tetragonal ZnAu$_2$La$_3$ (P4/mmm) by r²SCAN → worst-axis ρ$_{0λ}$ 18.7 ×10⁻¹⁶ Ω m²
tetragonal Sn$_4$Y$_{10}$C$_3$ (I4/mmm) by r²SCAN → worst-axis ρ$_{0λ}$ 127 ×10⁻¹⁶ Ω m²
MnCuSb2 (P-3m1) by r²SCAN → worst-axis ρ$_{0λ}$ 19.8 ×10⁻¹⁶ Ω m²
SrCu2Al2 (I4/mmm) by r²SCAN → worst-axis ρ$_{0λ}$ 16.4 ×10⁻¹⁶ Ω m²
orthorhombic Au$_{10}$LaBa (Pmmm) by r²SCAN → worst-axis ρ$_{0λ}$ 23.4 ×10⁻¹⁶ Ω m²
rhombohedral Ni$_2$S$_3$ (R-3c) by r²SCAN → worst-axis ρ$_{0λ}$ 37.8 ×10⁻¹⁶ Ω m²
YPd15Sb4 (P4/mmm) by r²SCAN → worst-axis ρ$_{0λ}$ 58.2 ×10⁻¹⁶ Ω m²
rhombohedral PdNi$_3$Ti$_4$ (R-3m) by r²SCAN → worst-axis ρ$_{0λ}$ 12.1 ×10⁻¹⁶ Ω m², spin polarization of the current -18 %